At the GGA-PBEsol level, ZnLaYAl (F4̄3m) shows an electrical resistivity at 300 K of 74 uOhm cm.
At the HSE level, a-Si₂₈.₆Sr₇.₁O₆₄.₃ (remark: a learned potential made the glass) shows a theoretical band gap including tail states of 5.602 eV.
According to r²SCAN+rVV10, RbTaSiS5 (P-1) has an effective electron mass at 4° to the a direction of 0.17 m_0 and a m_e* at 18° from the (010) plane normal of 0.91 m_0.
According to r²SCAN+rVV10, a titanium aluminide (001) [P4/mmm]/Ba₂ZrO₄(001) [I4/mmm] junction (remark: this method failed a lab check: work of separation) has an interfacial work of separation of 1.21 J/m2.
According to r²SCAN+U, K₇Ba₅Cu₇O₁₂ (P1̄) has a magnetization M of 0.0 μB per atom.
According to GGA-PBEsol, Zr₆AlSnC₂ (Fm3̄m) has a theoretical bandgap energy of 0.0 eV.
At the r²SCAN level, Pr₂Mn₃Sb₄S₁₂ (P1̄) shows an E(VB) − E(VB−1) in the spin channel of the valence-band maximum of 0.06 eV.
According to PBEsol+DMFT, Zr3V3SiAs2 (P-62m) (on the lattice of Zr3Ti3SiAs2) has a largest lasting magnetic moment of any d shell in the paramagnetic regime of 1.066 μ_B, a largest instantaneous d-shell moment m_inst of 2.161 μ_B and a m*/m_band of 1.922.
According to r²SCAN + SOC, hole transport in epsilon-Ag₂V₄O₁₁ (C2/m) (remark: The undoped crystal's own electrons and holes change the coefficient by 10 μV/K or more up to 10¹⁸ per cm³ at 600 K and up to 10²⁰ at 900 K, and the second set's often at heavier doping and lower temperature too. Those values, of which some even have their sign reversed, hang on the gap, and on giving electrons and holes the same relaxation time. r2SCAN usually makes a gap too narrow. HSE06 gives these bands a gap of 1.87 eV) has a Seebeck coefficient S at T = 900 K and doping concentration 1e+18 cm⁻³ of -267 μV K⁻¹, a Seebeck coefficient S at T = 900 K and doping concentration 1e+19 cm⁻³ of -41 μV K⁻¹, a Seebeck coefficient S at T = 900 K and doping concentration 1e+20 cm⁻³ of 376 μV K⁻¹ and a Seebeck coefficient S at T = 900 K and doping concentration 1e+21 cm⁻³ of 205 μV K⁻¹.
According to r²SCAN, at 300 K with vibrations, Hf₂Ni₂Rh₄B (I4/mmm) has an equilibrium volume at room temperature (r2SCAN + phonons) of 13.57 Å³/atom.
At the r²SCAN+U shifted to the HSE06 gap level, Rb₂KUBr₈ (P2/m) shows a theoretical onset–gap separation (E_onset − E_gap) of 0.06 eV, a direct absorption edge (α = 10 μm⁻¹) of 1.82 eV, a direct contribution to the absorption coefficient at 589 nm of 1.6 per μm and a η_max of an ideal 0.5 μm thick solar cell (direct transitions only) of 23.5 %.
At the r²SCAN level, ZrNiSi (Pnma) shows a V/N of 15 Å³/atom.
At the r²SCAN level, Hf2MoAl3 (R-3m) shows a L* value of 76, an a* of 4, a CIE b* of 1 and a CIELAB chroma C* of 4.
According to HSE06 + SOC, holes in InPSeS3 (P1) has a maximum PF/τ at room temperature with a Seebeck coefficient of at least 100 μV/K in magnitude of 4.0 ×10¹⁰ W/(m K² s).
According to r²SCAN, PdRh₂Te₂ (Ibam) has a N(E_F) including spin-orbit coupling of 0.30 per eV per atom.
At the r²SCAN level, MgNiRh₂N (P4/mmm) shows a (ρλ)_max (worst transport axis) of 12.5 ×10⁻¹⁶ Ω m² and a spin polarisation of the current of 21 %.